With PBEsol, harmonic, at constant volume, we obtain for Sc3AlBr3 in Pm-3m (element: Sc) a PBEsol harmonic phonon heat capacity CV at 298 K of 163.8 J/(mol K).